Simulation summary

DFT-PBEsol predicts that the (100) surface of FePd2Ni6 in C2/m (10.2 Å film) has a total magnetic moment per atom of 0.8 μB/atom.

DFT-r2SCAN gives BaIrO5 in #2 an energy above the convex hull of 127 meV/atom, an E_coh of 4.63 eV per atom, a crystallographic density D_x of 7.02 g/cm³ and a formation energy with SOC of -1.306 eV per atom.

DFT-r2SCAN gives RhCuSn4 in #140 an Im ε_inter at ħω = 3 eV of 19 and an Im ε_inter at ħω = 5 eV of 9.1.

r²SCAN+rVV10 shifted to the HSE06 gap predicts that AgCd2InS4 in #121 has a refractive index at 589 nm (E ⊥ c) of 2.65 and a n (E ∥ c, λ = 589 nm) of 2.57.